compound & space group & theory & result \\
\hline
Na$_{5}$LuW$_{4}$O$_{16}$ & I4$_{1}$/a, tetragonal & DFT (r2SCAN) & Bader volume averaged over Na sites 8.8 Å^3; Bader volume averaged over Lu sites 11.5 Å^3; Bader volume averaged over W sites 10.6 Å^3; Bader volume averaged over O sites 16.4 Å^3 \\
CdTiTeO$_{6}$ & P-31m, trigonal & SevenNet-l3i5 (machine-learned potential) & ΔH$_{f}$ -1.58 eV/atom \\